First-principles data

Q: What does r2SCAN give for LaHf2Sn (space group Cmcm)?
A: The intraband plasma frequency is 1.67 eV, the rms Fermi velocity ⟨v_F²⟩^(1/2) is 2.33 ×10⁵ m/s, the figure of merit ρ0λ is 46.3 ×10⁻¹⁶ Ω m², the smallest intraband plasma frequency is 1.02 eV, the ωp,max is 1.92 eV and the resistivity scaling figure of merit ρλ for the best axis is 34.6 ×10⁻¹⁶ Ω m².

Q: What does r2SCAN+rVV10 give for Y6AuTe2 (space group Pnma)?
A: The elastic constant C44 is 39.8 GPa and the elastic constant C66 is 46.0 GPa.

Q: What does r2SCAN give for LaGeSi (space group Imma) (remark: metallic, and in good metals electrons carry most of the heat)?
A: The ratio of bulk modulus to shear modulus is 3.03, the longitudinal sound velocity vL is 4.33 km/s, the vt is 2.07 km/s, the average acoustic velocity is 2.33 km/s, the T_Debye is 244 K and the minimum lattice thermal conductivity κ_min is 0.58 W/m·K.

Task: estimate the HSE06 result for Ti2O3F2 (space group I41/amd).
Answer: calculated Eg 4.05 eV